DFT results

Calculations on rhombohedral Y₄Ga₃ (R3̄) with r2SCAN yield a Fermi-level density of states of 0.65 per eV per atom.
With r2SCAN, we obtain for tetragonal Y₂RuCu (P4/mmm) a Fermi-level density of states of 0.67 per eV per atom.
Calculations on orthorhombic ScCoIr (Imma) with r2SCAN yield a Fermi-level density of states of 0.61 per eV per atom.
Calculations on tetragonal Sc₃Mo₄ (I4/mmm) with r2SCAN yield a Fermi-level density of states of 0.83 per eV per atom.
Calculations on orthorhombic Sr₂Au₃Sn₅ (Ibam) with r2SCAN yield a Fermi-level density of states of 0.37 per eV per atom.
Calculations on orthorhombic Ni₅Sb (Cmmm) with r2SCAN yield a Fermi-level density of states of 1.16 per eV per atom.
Calculations on orthorhombic Ca₂Co₂SiC (Immm) with r2SCAN yield a Fermi-level density of states of 0.25 per eV per atom.
Calculations on La3AuO (Pnma) with r2SCAN+rVV10 yield a Fermi-level density of states of 0.59 per eV per atom.
Calculations on YPd2Sn (P21/m) with r2SCAN yield a Fermi-level density of states of 0.42 per eV per atom.
With r2SCAN, we obtain for rhombohedral W₂CrFe₃ (R3̄m) a Fermi-level density of states of 1.30 per eV per atom.
With r2SCAN, we obtain for hexagonal Y₈CuAl₃ (P6₃mc) a Fermi-level density of states of 0.96 per eV per atom.
With r2SCAN, we obtain for tetragonal La₂Pd₃ZnP₄ (P4̄m2) a Fermi-level density of states of 0.37 per eV per atom.
With r2SCAN, we obtain for tetragonal RuPtAg (P4/nmm) a Fermi-level density of states of 0.64 per eV per atom.
Calculations on hexagonal Sr₄Zn₂AlSi₅ (P6̄m2) with r2SCAN yield a Fermi-level density of states of 0.35 per eV per atom.
With r2SCAN, we obtain for Sc6MnAl2 (P-62m) a Fermi-level density of states of 0.94 per eV per atom.
Calculations on NbCuSn (Pnma) with r2SCAN yield a Fermi-level density of states of 0.11 per eV per atom.
With r2SCAN, we obtain for tetragonal LaNiIn₅ (P4/mmm) a Fermi-level density of states of 0.48 per eV per atom.
Calculations on orthorhombic Sc₆Ru₅Cu (Immm) with r2SCAN yield a Fermi-level density of states of 0.55 per eV per atom.
Calculations on NbCrSi (Pnma) with r2SCAN yield a Fermi-level density of states of 0.25 per eV per atom.
Calculations on monoclinic NiRu₃P₈ (P2/m) with r2SCAN yield a Fermi-level density of states of 0.31 per eV per atom.
With r2SCAN, we obtain for rhombohedral Y₂Pt₆ZnB (R3̄m) a Fermi-level density of states of 0.34 per eV per atom.
Calculations on TiPt6In (P4/mmm) with r2SCAN yield a Fermi-level density of states of 0.53 per eV per atom.
Calculations on tetragonal Ni₂Pt₃Zn (P4/mmm) with r2SCAN yield a Fermi-level density of states of 0.75 per eV per atom.
Calculations on Ir4Ga3Al (P4/mmm) with r2SCAN yield a Fermi-level density of states of 0.25 per eV per atom.